CsNaSr6Nb16O32 (space group Pm, #6) / r²SCAN / conventional cell volume 779.5 Å³ / number of formula units Z 1
BaCu2GeS3Se (space group P1, #1) / PBEsol / conventional cell volume (Z = 1) 177.6 Å³
Li4La3Ag4As6 (space group Cm) / r²SCAN / conventional cell volume (Z = 2) 710.3 Å³
Hf4PdIn (space group P2/m) / HSEsol+SOC / conventional cell volume (6 atoms) 122.1 Å³ / volume per atom 20.35 Å³
CoN (space group F-43m, #216) / PBEsol / conventional cell volume (Z = 4) 73.97 Å³ / volume per atom 9.246 Å³
C15H11ClN2O3 (space group P-1) / r²SCAN+rVV10 / conventional cell volume (64 atoms) 669.4 Å³
YK2BiSeS3 (space group Pm) / PBEsol / conventional cell volume (8 atoms) 212.8 Å³
La2IrCuC (space group P4/mmm, #123) / N12 / conventional cell volume 105.9 Å³ / number of formula units Z 1
La2CuAu (space group Pmc21, #26) / r²SCAN / conventional cell volume 211.0 Å³ / number of formula units Z 2
Ir3Al5 (space group P2/m, #10) / PET-MAD-S 1.6 (machine-learned potential) / conventional cell volume (8 atoms) 124.7 Å³ / volume per atom 15.59 Å³
Mn2ZnGaGe2 (space group Cmcm, #63) / PBEsol / conventional cell volume 343.2 Å³ / number of atoms in the cell 24
BaPbMn2O6 (space group P63/mmc, #194) / r²SCAN / conventional cell volume 245.8 Å³ / number of formula units Z 2
RhPdNi2Ge2 (space group P4mm, #99) / PBEsol / conventional cell volume 77.94 Å³ / number of formula units Z 1 / volume per atom 12.99 Å³
BeCdHg3S5 (space group R3m) / HSE06 / conventional cell volume (hexagonal axes, Z = 3) 703.2 Å³ / volume per atom 23.44 Å³
Ba2CaO3 (space group Immm, #71) / LDA / conventional cell volume (Z = 2) 214.3 Å³
Ca5Ag3 (space group I4/mcm, #140) / r²SCAN / conventional cell volume 946.2 Å³ / number of atoms in the cell 32 / volume per atom 29.57 Å³
CaRhAs (space group P42/mmc) / SevenNet-l3i5 (machine-learned potential) / conventional cell volume 160.8 Å³ / number of formula units Z 2
Heusler LiPd2Ge (space group Fm-3m, #225) / r²SCAN / conventional cell volume (16 atoms) 219.7 Å³
CsAcSe2 (space group P63/mmc, #194) / TPSS / conventional cell volume (8 atoms) 313.1 Å³
PbSi3C3Sn (space group P3m1) / r²SCAN+rVV10 / conventional cell volume 120.6 Å³ / number of atoms in the cell 8
Al3GaN4 (space group Pm-3m, #221) / CHGNet 0.3.0+D3(BJ) (machine-learned potential) / conventional cell volume 68.56 Å³ / number of formula units Z 1 / volume per atom 8.570 Å³
IrPt3Si4 (space group Pm, #6) / LDA / conventional cell volume (8 atoms) 116.0 Å³
rock-salt HgS / r²SCAN-L / conventional cell volume (Z = 4) 172.4 Å³
Ta2WSi3C6 (space group P3m1, #156) / r²SCAN / conventional cell volume 144.0 Å³ / number of atoms in the cell 12 / volume per atom 12.00 Å³